Simulation summary

The Al$_{Si}$–Al$_{Si}$ complex in quartz (silica) (space group P3$_{2}$21) was studied in HSE06 hybrid DFT, where its transition level above valence band (-1/-2) equals 3.39 eV and its transition level below conduction band (-1/-2) equals 4.39 eV.
Within HSE06 hybrid DFT, the Al$_{Ge}$ defect in Cu$_{2}$CdGeSe$_{3}$S (space group Cm) is found to have a transition level above valence band (0/-1) of 0.04 eV and a transition level below conduction band (0/-1) of 0.98 eV.
Within DD-RSH-CAM, Zr on La's site in SrLaGa3O7 (space group Cmm2) is found to have a transition level above valence band (+1/-1) of 5.84 eV and a transition level below conduction band (+1/-1) of 0.93 eV.
The V$_{C}$ defect in antifluorite dimagnesium carbide was studied in HSE06 hybrid DFT (remark: further charges may be stable), where its transition level above valence band (+2/+1) equals 1.33 eV, its transition level below conduction band (+2/+1) equals 0.07 eV, its transition level above valence band (+1/0) equals 1.38 eV and its transition level below conduction band (+1/0) equals 0.02 eV.
N on O's site in Ag2InAlO4 (space group P-3m1) (site 2d at 1/3 2/3 0.09) was studied in HSE06 hybrid DFT (remark: further charges may be stable), where its transition level above valence band (0/-1) equals 0.93 eV and its transition level below conduction band (0/-1) equals 1.12 eV.
Within HSE06 hybrid DFT, Be on Al's site next to a vacancy of N in wurtzite AlN (space group P63mc) is found to have a transition level above valence band (+2/+1) of 1.59 eV, a transition level below conduction band (+2/+1) of 4.01 eV, a transition level above valence band (+1/0) of 1.74 eV, a transition level below conduction band (+1/0) of 3.85 eV, a transition level above valence band (0/-1) of 5.09 eV and a transition level below conduction band (0/-1) of 0.51 eV.
The H$_{i}$ defect in spinel ZnSc$_{2}$O$_{4}$ was studied in HSE06 hybrid DFT, where its transition level above valence band (+1/-1) equals 4.17 eV and its transition level below conduction band (+1/-1) equals 0.71 eV.
Within HSE06 hybrid DFT, the Co$_{i}$ defect in amorphous O$_{0.6}$La$_{0.4}$ (site average) (remark: this method failed its lab check; a learned potential made the glass) is found to have a transition level above valence band (+3/+2) of 1.44 eV, a transition level below conduction band (+3/+2) of 3.33 eV, a transition level above valence band (+2/+1) of 3.21 eV and a transition level below conduction band (+2/+1) of 1.56 eV.